[r2SCAN with independent particles and G0W0's gap, where absorption reaches 1 per μm] rock-salt LiCl (Fm-3m), on the r2SCAN structure: calculated optical band gap energy = 9.56 eV; vs lab value: band gap = 9.5 eV (rock-salt, approximate)
[G0W0 and the Wannier-Mott model, for the lowest exciton, which may be dark or indirect] zinc-blende indium antimonide, on the r2SCAN+rVV10 structure (remark: with the binding by the Wannier–Mott model): calculated optical band gap energy = 0.25 eV; vs lab value: band gap = 0.18 eV (zincblende, 298 K)